First-principles data

Formula & Space group & Functional & Result \\
\hline
Nb3V3IrAu & #146 & r²SCAN+SOC & unit cell volume (hexagonal axes, Z = 3) 374.7 Å³; volume per atom 15.61 Å³ \\
SrFe3Ni6As5 & #194 & PBE & unit cell volume 435.0 Å³; number of atoms in the cell 30 \\
Cs2SnCl4IBr & #107 & SCAN0 & unit cell volume (Z = 2) 619.8 Å³ \\
Sc4Te5S & #2 & r2SCAN & unit cell volume 283.7 Å³; number of formula units Z 1 \\
La4Ni2Cu5 & #10 & r2SCAN & unit cell volume (11 atoms) 232.2 Å³ \\
baria (BaO) & #216 & vdW-DF3-opt1 & unit cell volume 205.9 Å³; number of formula units Z 4 \\
Sc3TiW6Si8 & #4 & PBEsol & unit cell volume 542.9 Å³; number of atoms in the cell 36 \\
LaIrZn3 & #63 & r2SCAN & unit cell volume 380.2 Å³; number of atoms in the cell 20 \\
AuAgCl6 & #148 & r2SCAN & unit cell volume (hexagonal axes) 583.7 Å³; number of formula units Z 3; volume per atom 24.32 Å³ \\
Be2SnSiP4 & #31 & r²SCAN+rVV10 & unit cell volume 289.6 Å³; number of atoms in the cell 16 \\
La2RhIrGa4 & #38 & r2SCAN & unit cell volume 324.0 Å³; number of atoms in the cell 16 \\
Cs2PuO2Cl4 & C2/m & PBEsol & unit cell volume (Z = 2) 536.9 Å³ \\
HfSnSe4 & P-3m1 & rev-vdW-DF2 & unit cell volume 157.7 Å³; number of formula units Z 1 \\
PSe3Cl & #4 & r²SCAN+rVV10 & unit cell volume 293.7 Å³; number of atoms in the cell 10 \\
CuSbAs2 & I-42d & HSE06 & unit cell volume (Z = 4) 388.6 Å³ \\
Ge2STe & #160 & LDA & unit cell volume (hexagonal axes) 262.9 Å³; number of formula units Z 3; volume per atom 21.90 Å³ \\